First-principles data

| formula | theory | dγ_SF/dc [mJ/m² per at.%] | solute-free stacking fault energy [mJ/m²] | excess volume per solute atom [Å³] |
|---|---|---|---|---|
| solid solution of yttrium in copper | r²SCAN | -4.25 | 51.1 | 16.6 |